According to r²SCAN, Y2CuHfO6 (P21/c, No. 14) has a unit cell volume of 244.0 Å³ and a number of formula units Z of 2.
At the PET-OMAD-S (machine-learned potential) level, ZrPt2Zn (Fm-3m, No. 225) shows a unit cell volume (16 atoms) of 259.4 Å³.
According to r²SCAN+rVV10, La5Te4I (R-3m, No. 166) has a unit cell volume (hexagonal axes) of 1011 Å³, a number of formula units Z of 3 and a volume per atom of 33.69 Å³.
At the GGA-PBEsol level, Ti4CN3 (Pm-3m, No. 221) shows a unit cell volume of 75.41 Å³ and a number of atoms in the cell of 8.
At the rev-vdW-DF2 level, AlIBr2 (Cm, No. 8) shows a unit cell volume (Z = 4) of 485.4 Å³.
According to GGA-PBEsol, NaBeSb (P63/mmc, No. 194) has a unit cell volume (Z = 2) of 135.9 Å³.
At the r²SCAN+rVV10 level, CsBa6Ru5O18 (P-3m1, No. 164) shows a unit cell volume (30 atoms) of 468.6 Å³.
At the GGA-PBEsol level, Ru3Co2Ni (P3m1, No. 156) shows a unit cell volume of 72.58 Å³ and a number of atoms in the cell of 6.
According to DFT-LDA, InGaAl2P4 (Cm, No. 8) has a unit cell volume of 673.9 Å³ and a number of formula units Z of 4.
At the optB88-vdW level, GaSn (I-4m2, No. 119) shows a unit cell volume of 100.1 Å³ and a number of formula units Z of 2.
According to DFT-LDA, wolframite-type ScTaO4 (P2/c, No. 13) has a unit cell volume (Z = 2) of 135.9 Å³.
According to r²SCAN, PdTl6 (P4/mmm, No. 123) has a unit cell volume of 195.9 Å³, a number of formula units Z of 1 and a volume per atom of 27.99 Å³.